DFT results

| Crystal | Space group | Theory | rms Fermi velocity √⟨v_F²⟩ [×10⁶ m/s] | ω_log [meV] | ħω̄_2 [meV] | λ⟨ω²⟩ [meV²] | Phonon energy at which the cumulative electron-phonon coupling λ(ω) reaches half its total [meV] | Maximum phonon energy [meV] |
|---|---|---|---|---|---|---|---|---|
| Zr6CuBi2 | P-62m | PBEsol with spin–orbit coupling | 0.26 | 15 | 17 | 110 | 16 | 32 |